crystal; method; remark; result
bilayer with YOBr on top of MoxW1−xTe2 (x = 0.5); r²SCAN+rVV10 with HSE06 band edges; this method failed a lab check: barrier for holes; valence-band offset (Mo0.5W0.5Te2 minus YOBr) 3.14 eV
bilayer with MoSTe on top of PbI2; r²SCAN+rVV10 with HSE06 band edges; this method failed a lab check: barrier for holes; valence-band offset (PbI2 minus MoSTe) -2.04 eV
ZrS3 on TeO2; r²SCAN+rVV10 with HSE06 band edges; this method failed a lab check: barrier for holes; valence-band offset (TeO2 minus ZrS3) 0.0252 eV
bilayer with ZrSSe on top of MoSTe; r²SCAN+rVV10 with HSE06 band edges; "unreliable, as it has next to no gap; this method failed a lab check: barrier for holes"; valence-band offset (MoSTe minus ZrSSe) 1.081 eV
bilayer with MgI2 on top of InSe; r²SCAN+rVV10 with HSE06 band edges; this method failed a lab check: barrier for holes; valence-band offset (InSe minus MgI2) 0.305 eV
bilayer with CaFI on top of MoSi2N4; r²SCAN+rVV10 with HSE06 band edges; this method failed a lab check: barrier for holes; valence-band offset (MoSi2N4 minus CaFI) 1.08 eV
bilayer with MoxW1−xSe2 (x = 0.75) on top of WTeS; r²SCAN+rVV10 with HSE06 band edges; this method failed a lab check: barrier for holes; valence-band offset (WTeS minus Mo0.75W0.25Se2) -0.487 eV
bilayer with PtTeS on top of MoxW1−xTe2 (x = 0.25); r²SCAN+rVV10 with HSE06 band edges; "unreliable, as it has next to no gap; this method failed a lab check: barrier for holes"; valence-band offset (Mo0.25W0.75Te2 minus PtTeS) 1.14 eV